First-principles data

Al2NP [R-3m] | PBE | elastic Debye temperature θD: 527.4 K
LiFe2Ni6Ge4 [#191], double counting: fixed, kelvin: 600 | PBEsol+DMFT at 600 K with a fixed double counting | percentage of magnetic-ion-derived states at the poorer edge of the DMFT gap Eg, reported as 0 if Eg is zero or set by a wide band: 0.0 %
YMg3Cu2 [#191], element: Y | PET-MAD, harmonic, on a structure that the potential relaxed and DFT didn't | lowest Γ-point optical phonon frequency from a machine-learned potential (negative if imaginary): -69 1/cm | highest Γ-point phonon frequency without LO-TO splitting (machine-learning potential): 412 1/cm | lowest cell-doubling zone-boundary phonon frequency (MLIP, imaginary modes shown as negative): -71 1/cm | wavenumber of the largest imaginary mode from a machine-learned force field (written as negative, 0 if absent): -71 1/cm | highest phonon wavenumber calculated with a machine-learning force field: 418 1/cm
CaYGa2Si2 [#187] | r2SCAN | solar-weighted absorptance of a planar surface: 49 % | −ε′/ε″ (555 nm): 0.00 | R at 555 nm: 48 % | visible light transmittance of a film 10 nm thick: 27 % | 555 nm reflectivity contrast between light polarizations: 5 points | principal plasma energy ratio ħω_p,mid/ħω_p,max: 1
TiCu2Al [#99] | r2SCAN | lowest zone-center optical phonon frequency (negative if imaginary): 180.2 1/cm | ab-plane electron-phonon resistivity at 300 K: 22.81 μΩ cm | phonon-limited resistivity along the c axis at 300 K: 18.76 μΩ cm | electron-phonon mass enhancement parameter λ: 0.426 | conduction-electron mean free path at 300 K: 6.112 nm
zinc-blende AlAs [#216], at 0.5 GPa | r2SCAN | electron effective mass m*: 0.31 m_0; vs measured: AlAs (F-43m) at ambient pressure: electron mass 0.71 m_e (low temperature)
Na4Mg3ZnAs4 [#121] | PBEsol (remark: doubtful) | ε∞ (isotropic average): 9.114 | static refractive index n(0) averaged over directions: 3.019
ScIrSb [#216], (111) surface | PET-MAD | E_ads(CH4, molecular) (MLIP energies and geometries): -0.46 eV | dissociative adsorption energy of CH4 with fragments on neighboring sites, relaxed and evaluated with a machine-learned potential: -0.55 eV